First-principles data

compound  symmetry  functional  result
CsCl$_{2}$  I4/mmm  r2SCAN  unit-cell volume 473.4 Å³; number of atoms in the cell 12
WTiIr$_{2}$Co$_{4}$  Amm2  PBEsol  volume of the conventional unit cell 196.3 Å³; number of formula units Z 2; volume per atom 12.27 Å³
MoNb2N3  P-6m2  PBE  unit cell volume (Z = 1) 64.04 Å³; volume per atom 10.67 Å³
Ag$_{4}$Zn$_{4}$Ga  I4/mmm  r2SCAN  volume of the conventional unit cell 282.6 Å³; number of formula units Z 2
zinc germanium nitride  R$\bar{3}$m  PET-OMat-S (machine-learned potential)  conventional cell volume (hexagonal axes) 118.2 Å³; number of atoms in the cell 12
MoTaNb4Zr2Ge4  I4mm  r2SCAN  cell volume V 423.0 Å³; number of atoms in the cell 24; volume per atom 17.62 Å³
Sc$_{6}$Bi$_{2}$P  P$\bar{6}$2m  r2SCAN  unit-cell volume 202.1 Å³; number of formula units Z 1
Ti$_{2}$NbRh$_{3}$  P4/mmm  HSEsol  volume of the unit cell 87.24 Å³; number of formula units Z 1; volume per atom 14.54 Å³
sodium niobate  Pm$\bar{3}$m  CHGNet 0.3.0 (machine-learned potential)  volume of the unit cell (5 atoms) 64.41 Å³
C$_{7}$H$_{7}$Ag$_{2}$BrO$_{8}$S  P$\bar{1}$  r2SCAN+rVV10  cell volume (Z = 2) 580.8 Å³; volume per atom 11.17 Å³
Th2Pd2Sn  C2/c  r2SCAN  unit cell volume 471.6 Å³; number of formula units Z 4
GaAlTe2  P63mc  HSE06+D3  volume of the unit cell (8 atoms) 231.1 Å³; volume per atom 28.89 Å³
In2Ga3P5  Imm2  r2SCAN  cell volume V 446.5 Å³; number of formula units Z 2; volume per atom 22.33 Å³
Ge2Sb2Te5  Cm  PET-OMat-S (machine-learned potential)  unit cell volume 582.0 Å³; number of atoms in the cell 18
InGa$_{2}$Te$_{3}$  Cm  r2SCAN+rVV10  unit cell volume (Z = 4) 772.1 Å³
KNa$_{2}$NpO$_{5}$  Immm  r2SCAN  cell volume (Z = 2) 279.7 Å³
Na2CdZrO4  P2/c  HSE06  volume of the unit cell 204.0 Å³; number of formula units Z 2
FrCsPb$_{2}$F$_{6}$  Fm$\bar{3}$m  MS-PBEl  volume of the conventional unit cell 953.4 Å³; number of formula units Z 4
KV2O4(IO3)3  Ima2  revPBE+D3  volume of the unit cell (Z = 4) 1144 Å³
NiCoY2C  P4/mmm, no. 123  r2SCAN  cell volume V (Z = 1) 86.05 Å³
ZrSiO4  F-43m  PBEsol  volume of the conventional unit cell (24 atoms) 561.3 Å³
ThRh$_{2}$Cu  P4/mmm  r2SCAN  unit cell volume (Z = 1) 67.92 Å³
YNbP$_{2}$  R$\bar{3}$m  LDA  unit-cell volume (hexagonal axes) 215.3 Å³; number of atoms in the cell 12
Ga$_{4}$P$_{3}$Bi  I$\bar{4}$2m  r2SCAN  conventional cell volume 362.2 Å³; number of atoms in the cell 16; volume per atom 22.64 Å³
MoSSe  P-6m2  PET-MAD-S 1.6+D3(BJ) (machine-learned potential)  unit cell volume 114.8 Å³; number of formula units Z 2
Fe5Mn  P-3m1  MACE-MPA-0 (machine-learned potential)  unit-cell volume 64.17 Å³; number of atoms in the cell 6
Ni$_{2}$RhH$_{3}$  I4/mmm  r2SCAN  unit-cell volume 83.28 Å³; number of atoms in the cell 12
PdBi  P6$_{3}$/mmc  r2SCAN  conventional cell volume (Z = 2) 90.52 Å³
Sc$_{2}$PS  Pmmn  PET-OMAD-S (machine-learned potential)  cell volume 140.8 Å³; number of atoms in the cell 8; volume per atom 17.60 Å³
Bi2Sb2S2TeSe3  Cm  HSE06+D3(BJ)  unit-cell volume 530.2 Å³; number of formula units Z 2
YTh  R$\bar{3}$m  r2SCAN  volume of the unit cell (hexagonal axes) 193.0 Å³; number of formula units Z 3
InGa$_{4}$AlN$_{6}$  Cm  PET-OMat-S (machine-learned potential)  cell volume 293.4 Å³; number of formula units Z 2; volume per atom 12.22 Å³